tetragonal KNa2CuH4 [No. 82] by DFT (r2SCAN) -> V/N 15 A^3/atom
rhombohedral Y3Zr3TaN8 [No. 166] by DFT (r2SCAN) -> V/N 14 A^3/atom